crystal	symmetry	theory	net moment m per formula unit [μ_B]
MnVS3	C2/m	LDA	0.00